According to r2SCAN, triclinic Na2AlSi3O9H in P-1 (calculated at 300 K) has a phonon frequency below which 50% of the heat is carried of 63 cm-1 and a phonon frequency below which 90% of the heat is carried of 389 cm-1. At the r2SCAN level, trigonal Sn2K2Si2O7 in P-3m1 (calculated at 600 K) shows a phonon frequency below which 50% of the heat is carried of 63 cm-1 and a phonon frequency below which 90% of the heat is carried of 254 cm-1. At the r2SCAN+rVV10 level, orthorhombic MgCaSrSbAs in Cmc2_1 (calculated at 600 K) shows a phonon frequency below which 50% of the heat is carried of 44 cm-1 and a phonon frequency below which 90% of the heat is carried of 99 cm-1. According to r2SCAN, SrMg2(AsO4)2 in P-1 (at 600 K) has a phonon frequency below which 50% of the heat is carried of 58 cm-1 and a phonon frequency below which 90% of the heat is carried of 177 cm-1. At the r2SCAN level, orthorhombic YBO2Se in Cmc2_1 (calculated at 300 K) shows a phonon frequency below which 90% of the heat is carried of 649 cm-1. According to r2SCAN, monoclinic ordered AgBSe1.5S0.5 in C2 (calculated at 300 K) has a phonon frequency below which 50% of the heat is carried of 54 cm-1 and a phonon frequency below which 90% of the heat is carried of 310 cm-1. At the r2SCAN+U level, triclinic Fe14O15 in P-1 (calculated at 600 K) shows a phonon frequency below which 50% of the heat is carried of 67 cm-1 and a phonon frequency below which 90% of the heat is carried of 181 cm-1. At the r2SCAN level, Ba2ScSbO6 in Fm-3m (at 300 K) shows a phonon frequency below which 50% of the heat is carried of 70 cm-1 and a phonon frequency below which 90% of the heat is carried of 229 cm-1. According to r2SCAN+rVV10, monoclinic ZrMnSe4 in C2/m (calculated at 300 K) has a phonon frequency below which 50% of the heat is carried of 42 cm-1 and a phonon frequency below which 90% of the heat is carried of 102 cm-1. According to r2SCAN+rVV10, α-TiNI in Pmmn (at 300 K) has a phonon frequency below which 50% of the heat is carried of 56 cm-1 and a phonon frequency below which 90% of the heat is carried of 412 cm-1. According to r2SCAN, Zn4Ta2O9 in P-3c1 (at 300 K) has a phonon frequency below which 50% of the heat is carried of 57 cm-1 and a phonon frequency below which 90% of the heat is carried of 208 cm-1. At the r2SCAN level, BaVTeO6 in P-31c (at 600 K) shows a phonon frequency below which 50% of the heat is carried of 56 cm-1 and a phonon frequency below which 90% of the heat is carried of 223 cm-1.